First-principles data

crystal & case & theory & remark & metastable transition level above valence band (+1/0) [eV] \\
\hline
m-HfO2 & complex formed by a F-on-O substitution and a Sr-on-Hf substitution & r²SCAN & the host may rearrange around F_O–Sr_Hf(+1) & 0.20 \\